Crystal  Symmetry  Method  Result
C12H12AgNO3S  No. 4  r2SCAN+rVV10  mean Bader basin volume (Ag) 20.4 Å³; mean Bader basin volume (C) 10.5 Å³; mean Bader basin volume (O) 16.3 Å³; mean Bader basin volume (N) 13.0 Å³; mean Bader basin volume (H) 6.2 Å³; mean Bader basin volume (S) 5.1 Å³
Na2(SH)(SeH)  Pmc21  r2SCAN  mean Bader basin volume (Na) 11.1 Å³; mean Bader basin volume (H) 9.8 Å³; mean Bader basin volume (Se) 49.3 Å³; mean Bader basin volume (S) 43.9 Å³
MnS2Zr6  No. 189  r2SCAN  mean Bader basin volume (Zr) 17.4 Å³; mean Bader basin volume (Mn) 20.1 Å³; mean Bader basin volume (S) 21.7 Å³
Ge2In3RhSc2Y  No. 38  r2SCAN  mean Bader basin volume (Y) 16.1 Å³; mean Bader basin volume (Sc) 12.8 Å³; mean Bader basin volume (Rh) 23.0 Å³; mean Bader basin volume (In) 21.6 Å³; mean Bader basin volume (Ge) 27.7 Å³
NiTi3S6  R-3  r2SCAN  mean Bader basin volume (Ni) 10.3 Å³; mean Bader basin volume (Ti) 8.9 Å³; mean Bader basin volume (S) 22.5 Å³
PS4Sc6  No. 63  r2SCAN  mean Bader basin volume (Sc) 12.1 Å³; mean Bader basin volume (P) 30.4 Å³; mean Bader basin volume (S) 24.4 Å³
Al3AsTe3  Cm  r2SCAN+rVV10  mean Bader basin volume (Al) 8.4 Å³; mean Bader basin volume (As) 39.4 Å³; mean Bader basin volume (Te) 45.4 Å³
IrO6Rb4  No. 167  r2SCAN  mean Bader basin volume (Rb) 26.0 Å³; mean Bader basin volume (Ir) 9.6 Å³; mean Bader basin volume (O) 16.0 Å³
N3NiSr  No. 12  r2SCAN  mean Bader basin volume (Sr) 19.4 Å³; mean Bader basin volume (Ni) 15.9 Å³; mean Bader basin volume (N) 16.3 Å³
Cu2LaRh3  No. 191  r2SCAN  mean Bader basin volume (La) 20.2 Å³; mean Bader basin volume (Rh) 18.0 Å³; mean Bader basin volume (Cu) 12.4 Å³
Pa3RbS6  No. 11  r2SCAN+rVV10  mean Bader basin volume (Rb) 26.4 Å³; mean Bader basin volume (Pa) 20.4 Å³; mean Bader basin volume (S) 28.4 Å³
Cl6KPuU  No. 163  r2SCAN+U  mean Bader basin volume (K) 22.7 Å³; mean Bader basin volume (U) 22.2 Å³; mean Bader basin volume (Pu) 24.3 Å³; mean Bader basin volume (Cl) 37.6 Å³
B4Gd  No. 127  r2SCAN  mean Bader basin volume (Gd) 15.7 Å³; mean Bader basin volume (B) 8.9 Å³
LaScIr4  F-43m  r2SCAN  mean Bader basin volume (La) 18.4 Å³; mean Bader basin volume (Sc) 11.1 Å³; mean Bader basin volume (Ir) 19.5 Å³
FeIrVZn  No. 216  r2SCAN  mean Bader basin volume (V) 9.5 Å³; mean Bader basin volume (Fe) 11.8 Å³; mean Bader basin volume (Ir) 20.0 Å³; mean Bader basin volume (Zn) 10.8 Å³
CuPdSe4  P2/c  r2SCAN  mean Bader basin volume (Cu) 12.8 Å³; mean Bader basin volume (Pd) 18.0 Å³; mean Bader basin volume (Se) 23.1 Å³